Simulation summary

Calculations on Na4Cu2NiF10 (P-1) with HSE06 yield a calculated minimum direct band gap of 4.25 eV.
Calculations on Rb2VCl5F (I4mm) with r2SCAN+U+rVV10 shifted to the HSE06 gap yield a real part of the refractive index at 589 nm with the electric field perpendicular to c of 1.86 and a refractive index at 589 nm for light polarized along c of 1.91.
Calculations on YIrAl2 (Cmcm) with r²SCAN yield a reflectivity at 450 nm of 44 %, a reflectivity at 550 nm of 53 %, a reflectivity at 633 nm of 56 % and a reflectivity at 650 nm of 56 %.
Calculations on Sc3Mn3Ge2Si (P-62m) with r²SCAN yield a Sc-3d N(E_F) per eV per Sc atom of 0.72, a Mn-3d N(E_F) per eV per Mn atom of 0.71, a Ge-4s N(E_F) per eV per Ge atom of 0.007, a Ge-4p N(E_F) per eV per Ge atom of 0.075 and a Si-3p N(E_F) per eV per Si atom of 0.16.
Calculations on C6H4Br2S (P21/c) with r2SCAN+rVV10 yield an effective mass of holes in the a direction of 1.1 m₀ and a b-axis hole mass m_h,b of 4.1 m₀.
With r2SCANh, we obtain for Ba2InUS6 (P21/c) a net magnetization of 0.00 μB/atom.
Calculations on a (041)-oriented Hf6Zr3N surface (Cmc21) with r²SCAN yield a surface energy σ of 2.05 J/m2.
With r²SCAN, we obtain for RbZnP (P-6m2) a m_h* (harmonic average over directions) of 0.260 m₀.